Computed values

formula & space group & system & theory & remark & result \\
\hline
Li2Ag3PuO6 & C2/m & - & r2SCAN & - & elastic constant (C46) 1.0 GPa \\
Ge3H10Cl2N2O4 & P-1 & - & rVV10 & - & lowest optical phonon at the zone centre (negative if imaginary) 34.19 cm⁻¹ \\
wurtzite gallium nitride & P6_3mc & barium substituting for gallium (Ba_Ga) & DD-RSH-CAM & further charges may be stable & transition level above valence band (+1/0) 0.90 eV; transition level below conduction band (+1/0) 2.73 eV; transition level above valence band (0/-1) 1.77 eV; transition level below conduction band (0/-1) 1.86 eV \\
Cd2Sn2SbP3 & C2 & cadmium vacancy (V_Cd), growth conditions giving the lowest defect formation energy & r2SCAN+rVV10 with HSE06 band edges & further charges may be stable & formation energy with Fermi level in mid gap 1.74 eV \\
HgGa4P4Se & R3m & - & r2SCAN & - & highest phonon frequency 387 cm-1; highest longitudinal phonon frequency at gamma 386 cm-1; mean phonon frequency 218 cm-1; Debye temperature of the mean phonon frequency 418 K; widest phonon gap 59 cm-1; zero point energy 40.5 meV/atom \\
PtNiSi2 & Pm & - & r2SCAN & - & shortest distance from Ni to its first shell of neighbours 2.257 Å; longest distance from Ni to its first shell of neighbours 2.826 Å \\
IrCo2Al2Ga & I4/mmm & - & LDA & - & net magnetic moment 0.00 μB/atom \\
Pd17In4Se4 & I4/m & - & r2SCAN & - & states at the Fermi level 0.48 per eV per atom \\